Compound & Symmetry & Method & Result \\
\hline
LuMg2S3 & C2/m & r2SCAN meta-GGA & formation enthalpy -1.69 eV/atom \\
NbBeB & P6$_{3}$/mmc & r2SCAN meta-GGA & bulk modulus 235 GPa \\